At the r²SCAN+rVV10 level, AsP3 [Cm] shows an in-plane conduction-band effective mass of 0.22 m_0, a DOS effective mass md* of the conduction band of 0.94 m_0, a conduction-band effective DOS at 300 K of 2.3e+19 cm^-3, an E_CB2 − E_CB1 of 1.20 eV, a hole eff. mass of 0.51 m_0 and an in-plane hole effective mass of 2.9 m_0.
According to r²SCAN+U+rVV10, UVCl6 [C2/m] has an in-plane conduction-band effective mass of 35 m_0, a DOS effective mass md* of the conduction band of 18 m_0, a conduction-band effective DOS at 300 K of 2e+21 cm^-3, an energy difference from the first conduction band to the next with the same spin of 0.46 eV, a hole eff. mass of 35 m_0 and an in-plane hole effective mass of 24 m_0.
At the r²SCAN+rVV10 level, AgS3Br [P-1] shows an in-plane conduction-band effective mass of 0.64 m_0, a DOS effective mass md* of the conduction band of 1.6 m_0, a conduction-band effective DOS at 300 K of 5.1e+19 cm^-3, an E_CB2 − E_CB1 of 1.31 eV, a hole eff. mass of 1.6 m_0 and an in-plane hole effective mass of 1.1 m_0.
According to r²SCAN+rVV10, C4H12Cu3N20 [P-1] has an in-plane conduction-band effective mass of 8.8 m_0, a DOS effective mass md* of the conduction band of 5.6 m_0, a conduction-band effective DOS at 300 K of 3.3e+20 cm^-3, an energy difference from the first conduction band to the next with the same spin of 0.00 eV, an energy of the opposite-spin conduction band minimum above the CBM of 2.48 eV and a hole eff. mass of 7.4 m_0.
According to r²SCAN+rVV10, AgCd3Cl8 [C2/m] has an in-plane conduction-band effective mass of 2.2 m_0, a DOS effective mass md* of the conduction band of 1.7 m_0, a conduction-band effective DOS at 300 K of 5.4e+19 cm^-3, an energy difference from the first conduction band to the next with the same spin of 3.38 eV, a hole eff. mass of 2.1 m_0 and an in-plane hole effective mass of 1.9 m_0.
At the r²SCAN+rVV10 level, CdSnSBr2 [Cmcm] shows an in-plane conduction-band effective mass of 0.48 m_0, a DOS effective mass md* of the conduction band of 0.95 m_0, a conduction-band effective DOS at 300 K of 2.3e+19 cm^-3, an E_CB2 − E_CB1 of 0.30 eV, a hole eff. mass of 1.9 m_0 and an in-plane hole effective mass of 1.7 m_0.
According to r²SCAN+rVV10, C22H28K2O14 [P-1] has an in-plane conduction-band effective mass of 4.7 m_0, a DOS effective mass md* of the conduction band of 6.1 m_0, a conduction-band effective DOS at 300 K of 3.8e+20 cm^-3, an E_CB2 − E_CB1 of 0.39 eV, a mdh* of 14 m_0 and a valence band effective density of states Nv at 300 K of 1.3e+21 cm^-3.
At the r²SCAN+rVV10 level, Lu(NO3)(OH)2 [P21] shows an in-plane conduction-band effective mass of 7.6 m_0, a DOS effective mass md* of the conduction band of 16 m_0, a conduction-band effective DOS at 300 K of 1.6e+21 cm^-3, an E_CB2 − E_CB1 of 0.00 eV, a hole eff. mass of 9.8 m_0 and an in-plane hole effective mass of 7.6 m_0.
At the r²SCAN+rVV10 level, AuAlTe2 [P-1] shows an in-plane conduction-band effective mass of 0.34 m_0, a DOS effective mass md* of the conduction band of 0.46 m_0, a conduction-band effective DOS at 300 K of 7.9e+18 cm^-3, an E_CB2 − E_CB1 of 0.31 eV, a hole eff. mass of 0.77 m_0 and an in-plane hole effective mass of 0.71 m_0.
At the r²SCAN+rVV10 level, YNpCl6 [C2] shows an in-plane conduction-band effective mass of 19 m_0, a DOS effective mass md* of the conduction band of 9.1 m_0, a conduction-band effective DOS at 300 K of 6.9e+20 cm^-3, an energy difference from the first conduction band to the next with the same spin of 0.04 eV, an energy of the opposite-spin conduction band minimum above the CBM of 0.66 eV and a mdh* of 12 m_0.
According to r²SCAN+rVV10, GeAsS [Pnna] has an in-plane conduction-band effective mass of 0.53 m_0, a DOS effective mass md* of the conduction band of 1.3 m_0, a conduction-band effective DOS at 300 K of 3.8e+19 cm^-3, an E_CB2 − E_CB1 of 0.00 eV, a hole eff. mass of 1.2 m_0 and an in-plane hole effective mass of 1.3 m_0.
At the r2SCAN level, HoB12H12 [C2/c] shows an in-plane conduction-band effective mass of 1.4 m_0, a DOS effective mass md* of the conduction band of 1.6 m_0, a conduction-band effective DOS at 300 K of 5e+19 cm^-3, an energy difference from the first conduction band to the next with the same spin of 0.04 eV, a hole eff. mass of 5.3 m_0 and an in-plane hole effective mass of 3.6 m_0.